Computed values

r2SCAN predicts that GdNa₂Cl₅ (space group Pnma) has a S_vib at 50 K of 46.4 J/(mol K), a S_vib at 100 K of 124.0 J/(mol K), a S_vib at 200 K of 239.2 J/(mol K), a S_vib at 298 K of 313.6 J/(mol K), a S_vib at 600 K of 450.4 J/(mol K) and a S_vib at 1000 K of 551.2 J/(mol K).
r2SCAN predicts that rubidium hexafluoroniobate (RbNbF₆) (space group R3̄) has a S_vib at 50 K of 43.2 J/(mol K), a S_vib at 100 K of 102.4 J/(mol K), a S_vib at 200 K of 190.4 J/(mol K), a S_vib at 298 K of 253.6 J/(mol K), a S_vib at 600 K of 380.0 J/(mol K) and a S_vib at 1000 K of 478.4 J/(mol K).